Simulation summary

With PBEsol, we obtain for tetragonal Co6ZnGe in P4/mmm (FM) a lattice constant a of 3.951 Å, a lattice constant c of 5.629 Å, a density of 9.289 g/cm³ and a mean distance to the nearest neighbour of 2.420 Å.
Calculations on triclinic TlHg2InBr4 in P1 with r2SCAN+rVV10 yield a mean electron mass of 0.66 m_e.
With r2SCAN, we obtain for rhombohedral Zr3Ru4Al in R-3m a mean Bader basin volume (Zr) of 12.5 Å³, a mean Bader basin volume (Ru) of 21.2 Å³ and a mean Bader basin volume (Al) of 8.3 Å³.
With r2SCAN, we obtain for tetragonal VNi2Ir in I4/mmm a computed band gap of 0.00 eV.
With HSE12s, we obtain for hexagonal SrMg2Ag3 in P6/mmm a density of states within about 0.4 eV of the Fermi level of 0.402 states/eV per atom.
Calculations on orthorhombic Sc4CuC2 in Cmcm with r2SCAN yield an energy of formation of -0.44 eV/atom.
With r2SCAN, we obtain for YPtZn in Pnma an interband ε2 (0.5 eV) of 62, an interband ε2 (0.75 eV) of 46, an interband ε2 (1 eV) of 42, an interband ε2 (1.25 eV) of 35, an interband ε2 (1.5 eV) of 23 and an interband ε2 (2 eV) of 13.
With r2SCAN, we obtain for trigonal SrMgCu2Ge2 in P-3m1 a quadrupole coupling size (Mg) of 2.38 MHz, a highest NQR line (Mg) of 0.713 MHz, a field gradient Vzz (Cu) of 3.01 ×10²¹ V/m², a field gradient's asymmetry (Cu) of 0.00, a quadrupole coupling size (Cu) of 16.0 MHz and a highest NQR line (Cu) of 7.99 MHz.